Calculated properties

1. tetragonal CaNd₈S₉F₈ (I4/mmm, No. 139): r2SCAN meta-GGA volume of the unit cell (52 atoms) 963.6 Å³
2. Na2Mg(CO3)2 (R-3): r²SCAN+rVV10 volume of the unit cell (hexagonal axes, Z = 3) 336.9 Å³, volume per atom 10.21 Å³
3. monoclinic NiInTe₄ (P2/m, No. 10): r²SCAN+rVV10 volume of the unit cell (Z = 1) 155.8 Å³
4. rhombohedral Y₈Sn₃Te₄S (R3̄m, No. 166): r²SCAN+rVV10 volume of the unit cell (hexagonal axes, Z = 3) 1373 Å³